Calculated properties

| formula | symmetry | experiment | theory | result |
|---|---|---|---|---|
| rocksalt yttrium mononitride | Fm-3m | formation enthalpy -1.56 eV/atom (298 K) | HSEsol | formation energy -1.94 eV per atom |
| trigonal Na2(NH3)2B12H12 | P-3m1 | - | r2SCAN+rVV10 | quadrupole coupling size (N) 3.75 MHz; highest NQR line (N) 2.82 MHz |
| ThPa3O8 | R-3m | - | r²SCAN | volume 13.9 Å³ per atom |
| orthorhombic TaWB3 | Cmcm | - | r²SCAN | bulk modulus 334 GPa |
| tetragonal Zr2CoRu | P4/mmm | - | r²SCAN | log moment slope with log volume 1.78; hydrostatic bulk modulus 160 GPa |
| triclinic Cu2AsBr5 | P1 | - | r2SCAN+rVV10 shifted to the HSE06 gap | refractive index at 589 nm (at 54° from a) 2.64; refractive index at 589 nm (at 48° from b) 2.85; refractive index at 589 nm (at 37° from c) 4.53 |
| Co7Pt | Fm-3m | - | DFT-LDA | theoretical band gap 0.00 eV |
| tetragonal La8Rh5Au | I-4 | - | r²SCAN | states at the Fermi level 0.25 per eV per atom |